First-principles data

Calculations on orthorhombic Ca2Si (Pnma) with PET-OMAD-S (machine-learned potential) yield a volume of the conventional unit cell of 318.2 Å³ and a number of atoms in the cell of 12.